[PBEsol] PtCo6Nb5 (#71): conventional cell volume (Z = 2) = 326.2 Å³
[r²SCAN+rVV10] PdCs2At6 (#139): conventional cell volume = 777.2 Å³, number of formula units Z = 2
[PBEsol] TaTi (#65): conventional cell volume = 68.15 Å³, number of atoms in the cell = 4
[PBEsol] MoTi4N5 (#12): conventional cell volume = 187.9 Å³, number of formula units Z = 2